r²SCAN run on BaAg2Al4 (Cmmm, no. 65) finished: 11 component of the elastic stiffness tensor in Voigt notation = 86.3 GPa, 12 component of the elastic stiffness tensor in Voigt notation = 50.5 GPa, 13 component of the elastic stiffness tensor in Voigt notation = 42.9 GPa, 22 component of the elastic stiffness tensor in Voigt notation = 76.4 GPa, 23 component of the elastic stiffness tensor in Voigt notation = 63.2 GPa, 33 component of the elastic stiffness tensor in Voigt notation = 67.8 GPa
PBEsol+DMFT run on CoPt3Al2 (Cm, no. 8) finished: highest long-lived on-site d-electron moment in the paramagnetic (PM) phase = 0.545 μB, maximum equal-time d-shell moment = 1.517 μB, mass enhancement m*/m = 1.585
HSE06 + spin-orbit coupling run on Ba2Ca2P2S (I4/mmm, no. 139) finished: 600 K thermoelectric power (TEP) without doping = -330 uV/K, 900 K thermoelectric power (TEP) without doping = -272 uV/K
PET-OMat (a learned potential that was trained on PBE), at its own relaxed structure and not DFT's run on WCl6 (R-3) finished: formation enthalpy = -0.86 eV per atom [expt.: formation enthalpy = -593.7 kJ/mol (298.15 K)]